Computed values

1. SnCu₄Sb (R3̄m, No. 166): HSE energy of formation 0.1 eV/atom